Computed values

Task: estimate the r2SCAN result for LuGaF6 in Fm-3m.
Answer: volume 16.1 Å³ per atom

Q: What does PET-OMat-S (machine-learned potential) give for ScGe2NbO8 in I-4m2?
A: The volume is 11.6 Å³ per atom.

Task: estimate the r2SCAN+rVV10 with independent particles and r2SCAN+rVV10's gap result for sphalerite zinc telluride (at the r2SCAN+rVV10 geometry) (remark: at long wavelengths).
Answer: refractive index 2.85 and birefringence 0.000
Experiment gives ZnTe (F-43m) a refractive index of 2.91 (cubic (-43m), at 700 nm).

Task: estimate the r2SCAN result for CaY2Pt in Cmcm.
Answer: net magnetic moment 0.28 μB per atom

Task: estimate the r2SCAN result for TlV(SeO4)2 in C2/m.
Answer: energy above hull 122 meV/atom, cohesive energy 4.05 eV/atom, density 4.79 g/cm³ and formation energy with spin-orbit coupling -1.150 eV/atom

Task: estimate the SevenNet-l3i5+D3(BJ) (machine-learned potential) result for a two-dimensional crystal of ZrSn2S2Se4 in C2/m (1 ML).
Answer: cleavage energy 0.35 J/m²

Q: What does r2SCAN give for Pt2PdSn in I-4m2?
A: The nearest neighbours (Pt–Pd) is 2.82 Å, the nearest neighbours (Pt–Pt) is 2.82 Å and the nearest neighbours (Pt–Sn) is 2.82 Å.

Q: What does HSE06 give for LiAcFeH6 in P3m1?
A: The calculated smallest direct gap is 2.823 eV.

Task: estimate the r2SCAN+U result for CaMnAl2O6 in C2.
Answer: largest atomic moment 2.64 μB, magnetisation 0.00 T and lead of parallel spins over the best other order -1 meV per magnetic atom

Q: What does r2SCAN give for PdAu14Sn in Amm2?
A: The plasma frequency is 5.46 eV, the rms Fermi velocity is 8.21 ×10⁵ m/s, the resistivity times mean free path is 14.5 ×10⁻¹⁶ Ω m², the lowest plasma frequency is 5.31 eV, the highest plasma frequency is 5.62 eV and the resistivity times mean free path along best axis is 14.3 ×10⁻¹⁶ Ω m².

Q: What does HSE06 give for a Se vacancy defect (Vac_{Se}) in Cu2HfSe3 in C2/m (4i site at (0.42, 0, 0.65))?
A: The transition level above valence band (+2/0) is 0.56 eV and the transition level below conduction band (+2/0) is 0.71 eV.

Q: What does r2SCAN give for MgZrRh in Pnma?
A: The states at the Fermi level per eV per atom of its element (Zr 4d) is 0.86 and the states at the Fermi level per eV per atom of its element (Rh 4d) is 0.35.

Task: estimate the r2SCAN result for MgGa4Al3 in Pmma.
Answer: field gradient Vzz (Mg) 0.38 ×10²¹ V/m², field gradient's asymmetry (Mg) 0.19, quadrupole coupling size (Mg) 1.82 MHz and highest NQR line (Mg) 0.544 MHz

Task: estimate the r2SCAN+rVV10 result for C6H6NNaO3S in P21/c.
Answer: gap slope with pressure -340 meV/GPa, calculated gap slope with log volume 4.36 eV, calculated least direct gap slope with log volume 3.17 eV and hydrostatic bulk modulus 12.8 GPa

Q: What does r2SCAN give for hexagonal close-packed europium?
A: The mean Bader charge (Eu) is 0.03 e.

Q: What does r2SCAN give for Zr2Ti4Cu3N3 in C2/c?
A: The electrons per atom (filled shells, Zr 4d) is 2.9, the band centre from the Fermi level (filled shells, Zr 4d) is -2.46 eV, the electrons per atom (filled shells, Ti 3d) is 2.7, the band centre from the Fermi level (filled shells, Ti 3d) is -2.55 eV, the electrons per atom (filled shells, Cu 3d) is 9.6 and the band centre from the Fermi level (filled shells, Cu 3d) is -3.20 eV.

Q: What does r2SCAN give for Ge3Te4 in C2/m?
A: The formation energy is -0.02 eV per atom.

Q: What does r2SCAN give for NiPdAu2 in P4/mmm?
A: The calculated band gap with spin-orbit coupling is 0.00 eV.

Q: What does PBEsol, at the ground state's structure give for RbYO2 in R-3m?
A: The estimated depth of Ce³⁺'s 5d level below the conduction band is 0.27 eV.

Task: estimate the r2SCAN+rVV10 with HSE06 band edges result for Cmcm KCuO2(110) on F-43m GaAs(110).
Answer: valence offset (film less substrate) -1.76 eV and conduction offset (film less substrate) -0.123 eV

Task: estimate the r2SCAN result for CaLa2SnO6 in R-3.
Answer: electron density of states mass 0.82 m_e, effective density of conduction states at 300 K 1.9e+19 per cm³, distance to the next conduction band 0.04 eV, hole mass 1.5 m_e, hole density of states mass 3.1 m_e and effective density of valence states at 300 K 1.4e+20 per cm³

Task: estimate the SG4 result for LaHfAu2Ga2 (11-20) in P-6m2 (4.4 Å thick film).
Answer: density of states within about 0.2 eV of the Fermi level 1.196 states/eV per atom

Q: What does r2SCAN+rVV10 give for Na2PuSnCl8 in P2/m?
A: The energy above hull is 94 meV/atom, the cohesive energy is 3.54 eV/atom, the density is 3.49 g/cm³ and the formation energy with spin-orbit coupling is -1.879 eV/atom.

Task: estimate the HSE06 result for CV2 in P-3m1.
Answer: calculated band gap 0.00 eV
As measured, VC0.5 (alloy, orthorhombic, Pbcn) has a band gap of 0 eV (a metal, no gap).